Simulation summary

## barium magnesium oxide (Ba3MgO) (Pm-3m)
GGA-PBEsol results
unit-cell volume (Z = 1): 166.1 Å³

## C5 Si7 (Pmc2_1)
HSE results
unit-cell volume: 275.3 Å³
number of formula units Z: 2
volume per atom: 11.47 Å³

## niobium vanadium sulfide (NbVS5) (Pnma)
HISS results
unit-cell volume (28 atoms): 841.4 Å³

## Cd6 Se1 Te5 (P3m1)
Stillinger-Weber (force field) results
unit-cell volume (12 atoms): 394.5 Å³

## Ca4MgIr (F-43m)
r²SCAN results
unit-cell volume (Z = 16): 2894 Å³

## Ge1 Si11 (Pmm2)
PET-OMAD-S (machine-learned potential) results
unit-cell volume (12 atoms): 242.7 Å³

## Heusler ZrCo2Sn (Fm-3m)
GGA-PBEsol results
unit-cell volume: 238.5 Å³
number of atoms in the cell: 16
volume per atom: 14.90 Å³

## Au2CuPO4 (P1)
GGA-PBEsol results
unit-cell volume (Z = 1): 116.6 Å³

## Nb-Ag compound Nb3Ag (Pm-3m)
r²SCAN results
unit-cell volume: 71.00 Å³
number of atoms in the cell: 4

## RuIr2NiAl4 (Pmmm)
GGA-PBE results
unit-cell volume (8 atoms): 106.4 Å³

## Hg3BeTe4 (R3m)
r²SCAN results
unit-cell volume (hexagonal axes): 774.3 Å³
number of atoms in the cell: 24
volume per atom: 32.26 Å³

## Ag6Zn6In (P6/mmm)
r²SCAN results
unit-cell volume: 214.0 Å³
number of atoms in the cell: 13
volume per atom: 16.46 Å³

## PtCu3 (Pm-3m)
PET-OMAD-S (machine-learned potential) results
unit-cell volume (Z = 1): 49.28 Å³

## K1 O8 Te2 V1 (C2/m)
GGA-PBEsol results
unit-cell volume: 394.0 Å³
number of atoms in the cell: 24

## CdZn5STe4Se (Cm)
HSE results
unit-cell volume: 655.3 Å³
number of atoms in the cell: 24

## Mn1 Na5 O2 S1 (P4/mmm)
CHGNet 0.3.0 (machine-learned potential) results
unit-cell volume: 179.6 Å³
number of formula units Z: 1